BiFe(AsO4)2 (I-4m2) / HSE06 hybrid DFT / calculated lowest direct bandgap: 1.62 eV / calculated Eg (with SOC): 1.57 eV
rhodium(III) oxide (Pbcn), Li_i / r2SCAN with HSE06 band edges / transition level ε(+/0) measured from the VBM: 2.48 eV / donor ionization energy (+/0): 0.06 eV
a-N28Ti28Mg23Cu21 / r2SCAN meta-GGA (remark: a learned potential made the glass; the alloy has partly unmixed; some cells are partly ordered; not converged) / Seebeck coefficient (300 K): -3.6 μV/K
platinum zinc silver antimonide (PtZnAgSb) (F-43m) / LAK (remark: doubtful: it includes the strain energy of another functional's geometry) / ΔEf: 0.11 eV/atom
InSbS (Cm) / r2SCAN+rVV10 / V/N: 27.8 Å³/atom
Ta-Ni-Ru-Sn compound Ta2NiRuSn2 (I-42d), free carriers (electrons) / r2SCAN+SOC (remark: The undoped crystal's own electrons and holes change the coefficient by 10 μV/K or more up to 10¹⁹ per cm³ at 600 K and up to 10¹⁹ at 900 K, and the second set's often at heavier doping and lower temperature too. Those values hang on the gap, and on giving electrons and holes the same relaxation time. HSE06 gives these bands a gap of 0.64 eV) / S at carrier concentration 1e+18 cm⁻³ and T = 600 K: -230 μV/K / S at carrier concentration 1e+19 cm⁻³ and T = 600 K: -396 μV/K / S at carrier concentration 1e+20 cm⁻³ and T = 600 K: -221 μV/K / S at carrier concentration 1e+21 cm⁻³ and T = 600 K: -76 μV/K
sodium copper cadmium selenide (NaCuCdSe2) (P2/c) / r2SCAN meta-GGA / ΔEf: -0.71 eV/atom
Sc-Ni-Rh compound Sc6NiRh (I4/mmm) / r2SCAN meta-GGA / absorption cross section per particle volume (C_abs/V) for a small sphere immersed in water, 400 to 700 nm: 21 μm²/μm³ / absorption cross section per particle volume (C_abs/V) for a small sphere immersed in water, 700 to 1350 nm: 7.5 μm²/μm³
Mg-Rh-Al compound MgRhAl (Imm2) / DFT (PBEsol) / total magnetic moment per atom: 0.00 μB per atom
La6AsSe3S2 (C2/m) / r2SCAN+rVV10 / nearest-neighbour bond length d(La–S): 2.93 Å / nearest-neighbour bond length d(La–As): 2.98 Å / nearest-neighbour bond length d(La–Se): 3.05 Å
magnesium cadmium zinc oxide (Mg2Cd2ZnO5) (Cm) / DFT (PBEsol) / V/N: 13.4 Å³/atom
CaRh2Sn2 (P4/nmm), (001) surface, ending in half a plane of Ca over Sn / r2SCAN meta-GGA / work function Φ: 3.13 eV